SnAl2S4 (Cccm, #66); r2SCAN+rVV10; volume of the unit cell 624.1 Å³; number of formula units Z 4
Ge5Se4Te (C2/m, #12); DFT (PBEsol); unit cell volume 444.6 Å³; number of formula units Z 2
MgCdC2S6 (R-3, #148); DFT (PBE); volume of the conventional unit cell (hexagonal axes) 592.5 Å³; number of formula units Z 3; volume per atom 19.75 Å³
RhIrHfMg (F-43m, #216); DFT (PBEsol); unit cell volume (Z = 4) 251.5 Å³; volume per atom 15.72 Å³